Task: estimate the r2SCAN+rVV10 result for Ag3AsSe4 (P21, No. 4) (non-spin-polarized).
Answer: density ρ 6.18 g/cm3 and E_coh per atom 3.01 eV atom⁻¹

Q: What does r2SCAN give for Li2Cu5S5 (C2, No. 5)?
A: The density ρ is 4.34 g/cm3, the E_coh per atom is 3.68 eV atom⁻¹ and the electronic density of states at the Fermi level N(EF) is 0.537 per eV per atom.

Task: estimate the r2SCAN result for Na2ScRuO6 (P4/mmm, No. 123) (ordered, space group P4/mmm, 33% unlike pairs).
Answer: density ρ 3.888 g/cm3 and ⟨dNN⟩ 2.044 Å

Task: estimate the PBEsol result for PtPo7O16 (C2).
Answer: density ρ 9.78 g/cm3 and decomposition energy (negative if stable) 25 meV atom⁻¹

Q: What does rev-vdW-DF2 give for LaPSe4 (P21/m, No. 11)?
A: The density ρ is 4.74 g/cm3 and the decomposition energy (negative if stable) is 39 meV atom⁻¹.

Task: estimate the r2SCAN result for Mo2AlSb3 (P-4m2, No. 115).
Answer: density ρ 8.228 g/cm3, ⟨dNN⟩ 2.803 Å, lattice parameter a 3.851 Å, c lattice constant 7.948 Å and mean distance d_avg of the 9 nearest atoms from the Mo site 2.852 Å

Q: What does r2SCAN+rVV10 give for Ba4PdN2Br (R-3m, No. 166)?
A: The density ρ is 5.86 g/cm3, the decomposition energy (negative if stable) is 151 meV atom⁻¹, the E_coh per atom is 3.99 eV atom⁻¹ and the electronic density of states at the Fermi level N(EF) is 0.15 per eV per atom.

Q: What does r2SCAN give for Bi8SiF6 (P422)?
A: The density ρ is 7.82 g/cm3, the decomposition energy (negative if stable) is 66 meV atom⁻¹ and the E_coh per atom is 3.41 eV atom⁻¹.